DFT results

Calculations on Mn on Ga's site in Ga4AsP3 (P-43m) with r2SCAN with HSE06 band edges yield a transition level above valence band (0/-1) of 0.37 eV and a transition level below conduction band (0/-1) of 1.57 eV. With r2SCAN with HSE06 band edges, we obtain for an Al atom occupying a Si lattice site in LaSiBO5 stillwellite (P31, #144) (remark: further charges may be stable) a transition level above valence band (0/-1) of 1.22 eV and a transition level below conduction band (0/-1) of 5.96 eV. Calculations on the H interstitial in orthorhombic barium metatitanate with DD-RSH-CAM (remark: further charges may be stable; By its imaginary polar vibration the perfect crystal would distort at 0 K, and these numbers are for the undistorted form) yield a transition level above valence band (+1/0) of 3.45 eV. With r2SCAN with HSE06 band edges, we obtain for F on Se's site in CuZn2InSe4 (I-42m) a transition level above valence band (+1/-1) of 1.13 eV and a transition level below conduction band (+1/-1) of 0.30 eV. Calculations on a Ba vacancy in cubic barium difluoride (Fm-3m, #225) with hybrid DFT (HSE06) (remark: further charges may be stable) yield a transition level above valence band (-1/-2) of 1.62 eV and a transition level below conduction band (-1/-2) of 7.14 eV. Calculations on a F atom occupying an O lattice site in delafossite YCuO2 (R-3m, #166) with hybrid DFT (HSE06) (remark: further charges may be stable) yield a transition level above valence band (+1/0) of 2.73 eV, a transition level below conduction band (+1/0) of 1.19 eV, a transition level above valence band (0/-1) of 2.84 eV and a transition level below conduction band (0/-1) of 1.07 eV. With DD-RSH-CAM, we obtain for the H interstitial in perovskite strontium hafnium sulfide (Pnma, #62) a transition level above valence band (+1/-1) of 2.36 eV and a transition level below conduction band (+1/-1) of 0.22 eV. With r2SCAN with HSE06 band edges, we obtain for an Ag atom occupying a Si lattice site in beta-trisilicon tetranitride a transition level above valence band (+1/0) of 0.42 eV, a transition level below conduction band (+1/0) of 5.35 eV, a transition level above valence band (0/-1) of 1.30 eV, a transition level below conduction band (0/-1) of 4.46 eV, a transition level above valence band (-1/-2) of 2.23 eV and a transition level below conduction band (-1/-2) of 3.54 eV. Calculations on an O vacancy in hafnium-oxygen glass (33.3 at.% Hf and 66.7 at.% O) (site average) with hybrid DFT (HSE06) (remark: this method failed its lab check; a learned potential made the glass) yield a transition level above valence band (+2/-1) of 4.54 eV and a transition level below conduction band (+2/-1) of 1.08 eV. Calculations on N on O's site in Y2O2(O2) (C2/m) (site 4i at 0.41 0 0.56) with r2SCAN with HSE06 band edges yield a transition level above valence band (+1/0) of 2.13 eV, a transition level below conduction band (+1/0) of 3.62 eV, a transition level above valence band (0/-1) of 2.67 eV and a transition level below conduction band (0/-1) of 3.07 eV. Calculations on N vacancy in C8H4F3N (P21/c) with r2SCAN+rVV10 with HSE06 band edges yield a transition level above valence band (+1/0) of 0.96 eV, a transition level below conduction band (+1/0) of 3.81 eV, a transition level above valence band (0/-1) of 4.43 eV and a transition level below conduction band (0/-1) of 0.34 eV. With r2SCAN with HSE06 band edges, we obtain for the K self-interstitial in K2Ag4S3 (C2/m, #12) a transition level above valence band (+1/0) of 0.86 eV and a transition level below conduction band (+1/0) of 0.02 eV. With DD-RSH-CAM, we obtain for a Se vacancy in Al2TeSe2 (I41md, #109) a transition level above valence band (+2/0) of 1.31 eV, a transition level below conduction band (+2/0) of 2.48 eV, a transition level above valence band (0/-1) of 2.33 eV, a transition level below conduction band (0/-1) of 1.45 eV, a transition level above valence band (-1/-2) of 2.82 eV and a transition level below conduction band (-1/-2) of 0.96 eV. With hybrid DFT (HSE06), we obtain for the Nb self-interstitial in ferroelectric lithium metaniobate (R3c, #161) (remark: further charges may be stable) a transition level above valence band (+5/+4) of 3.58 eV, a transition level below conduction band (+5/+4) of 1.54 eV, a transition level above valence band (+4/+3) of 3.74 eV, a transition level below conduction band (+4/+3) of 1.39 eV, a transition level above valence band (+3/+1) of 4.24 eV and a transition level below conduction band (+3/+1) of 0.89 eV. Calculations on a B atom occupying a Si lattice site in silicon(IV) oxide (SiO2) (Cc, #9) (Wyckoff position 4a (0, 0.13, 0)) with hybrid DFT (HSE06) (remark: further charges may be stable) yield a transition level above valence band (0/-1) of 1.88 eV and a transition level below conduction band (0/-1) of 5.62 eV. Calculations on a Li atom occupying a Mg lattice site in ordered Mg0.2Cd0.8Te (I-4m2, #119) with hybrid DFT (HSE06) yield a transition level above valence band (+1/0) of 0.07 eV, a transition level below conduction band (+1/0) of 1.79 eV, a transition level above valence band (0/-1) of 0.07 eV and a transition level below conduction band (0/-1) of 1.79 eV.